formula & space group & theory & result \\
\hline
Na$_{3}$K$_{3}$SbAs$_{2}$H$_{3}$ & R3, #146 & DFT-PBEsol & conventional cell volume (hexagonal axes) 910.3 Å³; number of formula units Z 3 \\
1T-titanium ditelluride & P$\bar{3}$m1, #164 & vdW-DF3-opt2 & cell volume (Z = 1) 78.87 Å³ \\
WMoTl$_{2}$CaO$_{8}$ & R3m, #160 & DFT-PBEsol & unit cell volume (hexagonal axes) 654.8 Å³; number of atoms in the cell 39 \\
Ga$_{3}$Ru$_{2}$Sm$_{3}$ & Cmcm, #63 & DFT (r2SCAN) & unit cell volume (32 atoms) 670.7 Å³; volume per atom 20.96 Å³ \\
HfZrS$_{3}$Te & P3m1, #156 & vdW-DF2 & cell volume 163.9 Å³; number of atoms in the cell 6 \\
ZnPrCsSe$_{3}$ & Cmcm, #63 & r²SCAN+rVV10 & unit cell volume 757.4 Å³; number of atoms in the cell 24; volume per atom 31.56 Å³ \\
Mo$_{3}$WS$_{8}$ & Pmm2, #25 & rev-vdW-DF2 & unit-cell volume 214.6 Å³; number of formula units Z 1 \\
protactinium tetrachloride & I4$_{1}$/amd, #141 & PET-OMat-S (machine-learned potential) & unit cell volume (20 atoms) 549.5 Å³ \\
Ag2HgSeBr2 & Cmc21 & r²SCAN+rVV10 & cell volume V 637.0 Å³; number of formula units Z 4; volume per atom 26.54 Å³ \\
SnMgK$_{2}$S$_{4}$ & I$\bar{4}$2m, #121 & DFT (r2SCAN) & cell volume V 401.2 Å³; number of formula units Z 2 \\
V$_{4}$Cu$_{3}$AgO$_{12}$ & Immm, #71 & PBE+U & conventional cell volume (40 atoms) 402.8 Å³; volume per atom 10.07 Å³ \\
SnCdCu$_{2}$Se$_{3}$Te & Ama2, #40 & DFT (r2SCAN) & unit cell volume (32 atoms) 831.6 Å³ \\
Fr4CuBr3 & Cmmm & optB88-vdW & unit-cell volume (Z = 2) 800.6 Å³ \\
cubic perovskite strontium stannate & - & SevenNet-0 (machine-learned potential) & volume of the unit cell 69.56 Å³; number of atoms in the cell 5 \\
SbGaN$_{2}$ & P3m1, #156 & DFT-PBE & conventional cell volume (4 atoms) 68.00 Å³; volume per atom 17.00 Å³ \\
BiAu$_{6}$NaCs$_{2}$ & Fm$\bar{3}$m, #225 & DFT (r2SCAN) & conventional cell volume (40 atoms) 1332 Å³ \\
sphalerite-type cadmium telluride & - & DFT-PBE & unit cell volume (8 atoms) 290.6 Å³ \\
sodium monouranate & I4/mmm, #139 & DFT (r2SCAN) & volume of the unit cell 219.0 Å³; number of atoms in the cell 14 \\
AgSbO2F2 & C2/c & r²SCAN+U+rVV10 & volume of the unit cell 303.8 Å³; number of formula units Z 4 \\
Eu2Mn3O5 & Immm & PBE+U & cell volume V (20 atoms) 280.4 Å³ \\
Be2GeSiN4 & I-4 & hybrid DFT (HSE06) & cell volume V 139.0 Å³; number of formula units Z 2 \\
A15 IrMo$_{3}$ & - & DFT-PBEsol & cell volume V (8 atoms) 120.6 Å³; volume per atom 15.07 Å³ \\
B2 ZnAu & - & rVV10 & unit cell volume (Z = 1) 33.14 Å³ \\
V$_{2}$PdCa$_{2}$O$_{8}$ & C2/m, #12 & r²SCAN+rVV10 & unit-cell volume (26 atoms) 365.3 Å³ \\